Calculated properties

Calculations on orthorhombic RuCoPtNi in #47 with rSCAN (remark: another spin order may be lower) yield a magnetic moment of 5.05 μB per formula unit. With r²SCAN+rVV10, we obtain for BaZr2Se4 in P21/m a magnetic moment of 0.00 μB per formula unit. With DFT (r2SCAN), we obtain for orthorhombic Ta6Cr3Co3C2 in #44 a magnetic moment of 4.98 μB per formula unit. Calculations on trigonal Pd3TeO6 in #164 with HSE06+D3 yield a magnetic moment of 0.00 μB per formula unit.